Computed values

r²SCAN run on Mg5Zn (space group P-6m2, #187) finished: unit cell volume (6 atoms) = 126.5 Å³
r²SCAN run on Ti3SnO8 (space group P2, #3) finished: unit cell volume (Z = 1) = 127.8 Å³, volume per atom = 10.65 Å³
PET-OMAD-S (machine-learned potential) run on CaSnBi2 (space group P4/mmm, #123) finished: unit cell volume = 113.9 Å³, number of atoms in the cell = 4
HSE06 run on ScAl2Ga2N5 (space group C2, #5) finished: unit cell volume = 461.9 Å³, number of atoms in the cell = 40